Calculated properties

tetragonal AgAlS2 (110)/orthorhombic InBr (111) junction / r2SCAN+rVV10 with HSE06 band edges / E_v(AgAlS2) - E_v(InBr): -1.25 eV / E_c(AgAlS2) - E_c(InBr): 0.63 eV
(110) BaF4OV surface [No. 43], terminated by OF over F / r2SCAN+U / surface energy σ: 0.3 J/m2